NaIBr4 [#15]
functional: r²SCAN+rVV10
nearest neighbours (I–Br): 2.65 Å
nearest neighbours (Na–Br): 2.91 Å

ScInTe3 [Cmc21]
functional: r²SCAN+rVV10
mean on site force constant (Sc): 90 N/m
mean on site force constant (In): 116 N/m
mean on site force constant (Te): 91 N/m

Ca15PdO16 [#131]
functional: r²SCAN0
density: 4.01 g/cm³
energy above competing phases: 500 meV/atom

half-Heusler YNiSb, mobile holes (h⁺)
functional: HSE06 with spin–orbit coupling
highest power factor over relaxation time (with a coefficient of at least 100 microvolt per K, 300 K): 4.9 ×10¹⁰ W/(m K² s)
highest power factor over relaxation time (with a coefficient of at least 100 microvolt per K, 600 K): 17 ×10¹⁰ W/(m K² s)

Sr2Hf3O8 [#12]
functional: r²SCAN
formation energy: -3.62 eV/atom

Ag5BiF8 [#119], electron carriers
functional: r²SCAN with spin–orbit coupling
highest power factor over relaxation time (300 K): 7.6 ×10¹⁰ W/(m K² s)
highest power factor over relaxation time (600 K): 18 ×10¹⁰ W/(m K² s)
highest power factor over relaxation time (900 K): 30 ×10¹⁰ W/(m K² s)

non-crystalline Se0.37Si0.31As0.19Te0.13
functional: r²SCAN+rVV10
remark: a learned potential made the glass; this method failed its lab check; its conductivities tend to be low
Allen-Feldman thermal conductivity (600 K): 0.154 W/(m K)

Ag6ZnAl5 [#12]
functional: r²SCAN
width of hyperbolic range: 0.00 eV
mean interband ε2 from 800 to 2500 nm: 43

Hf2IrSi2 [P4/mbm]
functional: MACE-MPA-0 (machine-learned potential)
volume: 16.1 Å³/atom

AlSbF6 [#12]
functional: HSE
calculated smallest direct gap: 6.106 eV

CaLa2MoO6 [P21/c]
functional: r²SCAN+U
bulk modulus: 146 GPa

FePdCl6 [#15]
functional: r²SCAN+U+rVV10
energy above hull: 10 meV/atom
density: 3.39 g/cm³

Ag3Sc3AlS8 [R-3m]
functional: r²SCAN
volume: 19.9 Å³/atom

BaSrCrSnO6 [#216], +3% biaxial strain in the (001) plane, other dimensions held
functional: MS0
net magnetic moment: 0.20 μB/atom

LiHgSCl [R3m]
functional: r²SCAN+rVV10
volume: 23.8 Å³/atom

Ca6Zn5Al [#65]
functional: r²SCAN
interband ε2 (0.5 eV): 71
interband ε2 (0.75 eV): 23
interband ε2 (1 eV): 11
interband ε2 (1.25 eV): 6.9
interband ε2 (1.5 eV): 5.4
interband ε2 (2 eV): 11